We ran r2SCAN on CaIrO₃ (calcium iridium oxide) (No. 182) and found that its bare conduction-electron plasma energy Ep is 2.71 eV, its lowest principal unscreened plasma frequency is 0.58 eV, its energy of the lowest plasmon mode is 1.99 eV, its width of the transparency window above the plasmon is 1.53 eV, its total solar absorptance of an opaque surface is 72 % and its luminous transmittance of a 10 nm thick film is 95 %.
We ran r2SCAN on HfNiP (P-6m2) and found that its bare conduction-electron plasma energy Ep is 4.65 eV, its lowest principal unscreened plasma frequency is 4.57 eV, its energy of the lowest plasmon mode is 20.60 eV, its total solar absorptance of an opaque surface is 53 %, its luminous transmittance of a 10 nm thick film is 35 % and its spectral width of the hyperbolic regime is 0.00 eV.
When Mg₁₂InSn₃ intermetallic (No. 123) is calculated with r2SCAN, the bare conduction-electron plasma energy Ep is 6.41 eV, the lowest principal unscreened plasma frequency is 6.11 eV, the energy of the lowest plasmon mode is 12.17 eV, the localized surface plasmon resonance quality factor −ε1/ε2 at 633 nm is 0.49, the total solar absorptance of an opaque surface is 26 % and the luminous transmittance of a 10 nm thick film is 12 %.
When SrLaPt₂In₄ intermetallic (No. 38) is calculated with r2SCAN, the bare conduction-electron plasma energy Ep is 3.64 eV, the lowest principal unscreened plasma frequency is 3.46 eV, the energy of the lowest plasmon mode is 12.01 eV, the total solar absorptance of an opaque surface is 43 %, the luminous transmittance of a 10 nm thick film is 22 % and the spectral width of the hyperbolic regime is 0.00 eV.
We ran r2SCAN on ScZnAl₂ intermetallic (No. 40) and found that its bare conduction-electron plasma energy Ep is 4.63 eV, its lowest principal unscreened plasma frequency is 4.56 eV, its energy of the lowest plasmon mode is 14.87 eV, its localized surface plasmon resonance quality factor −ε1/ε2 at 633 nm is 0.08, its total solar absorptance of an opaque surface is 39 % and its luminous transmittance of a 10 nm thick film is 19 %.
When MnRhAs₂ (manganese rhodium arsenide) (No. 164) is calculated with r2SCAN, the bare conduction-electron plasma energy Ep is 4.81 eV, the lowest principal unscreened plasma frequency is 4.51 eV, the energy of the lowest plasmon mode is 19.21 eV, the total solar absorptance of an opaque surface is 43 %, the luminous transmittance of a 10 nm thick film is 25 % and the spectral width of the hyperbolic regime is 0.00 eV.
When SrSc₂S₃ (strontium scandium sulfide) (No. 164) is calculated with r2SCAN, the bare conduction-electron plasma energy Ep is 3.22 eV, the lowest principal unscreened plasma frequency is 1.46 eV, the energy of the lowest plasmon mode is 2.28 eV, the width of the transparency window above the plasmon is 1.78 eV, the localized surface plasmon resonance quality factor −ε1/ε2 at 633 nm is 1.7 and the total solar absorptance of an opaque surface is 44 %.
We ran r2SCAN on Zr₂NiAl₅ intermetallic (No. 55) and found that its bare conduction-electron plasma energy Ep is 3.65 eV, its lowest principal unscreened plasma frequency is 3.42 eV, its energy of the lowest plasmon mode is 16.73 eV, its total solar absorptance of an opaque surface is 46 %, its luminous transmittance of a 10 nm thick film is 23 % and its spectral width of the hyperbolic regime is 0.00 eV.
When Cu7Ag (C2/m) is calculated with r2SCAN, the bare conduction-electron plasma energy Ep is 8.83 eV, the lowest principal unscreened plasma frequency is 8.63 eV, the localized surface plasmon resonance quality factor −ε1/ε2 at 633 nm is 1.4, the total solar absorptance of an opaque surface is 18 %, the luminous transmittance of a 10 nm thick film is 41 % and the average interband ε₂ between 800 and 2500 nm is 2.0.
We ran r²SCAN+rVV10 on La4P3Te (P63/mmc) and found that its bare conduction-electron plasma energy Ep is 2.46 eV, its lowest principal unscreened plasma frequency is 0.81 eV, its energy of the lowest plasmon mode is 1.07 eV, its onset of interband transitions is 0.39 eV, its width of the transparency window above the plasmon is 0.00 eV and its total solar absorptance of an opaque surface is 66 %.
We ran r2SCAN on Sr3Ir4Si4 (I-43m) and found that its bare conduction-electron plasma energy Ep is 2.22 eV, its energy of the lowest plasmon mode is 16.38 eV, its total solar absorptance of an opaque surface is 52 %, its luminous transmittance of a 10 nm thick film is 40 % and its average interband ε₂ between 800 and 2500 nm is 29.
We ran r²SCAN+rVV10 on Pt2Bi3 (R-3c) and found that its bare conduction-electron plasma energy Ep is 4.02 eV, its lowest principal unscreened plasma frequency is 3.92 eV, its energy of the lowest plasmon mode is 11.12 eV, its localized surface plasmon resonance quality factor −ε1/ε2 at 633 nm is 0.46, its total solar absorptance of an opaque surface is 33 % and its luminous transmittance of a 10 nm thick film is 20 %.